DFT results

| compound | symmetry | theory | result |
|---|---|---|---|
| GdReO4I2 | I-4m2, tetragonal | r2SCAN meta-GGA | formation energy -1.97 eV per atom |
| Li3Ca2SbO6 | C2/m | HSE06 hybrid DFT | computed band gap 5.08 eV |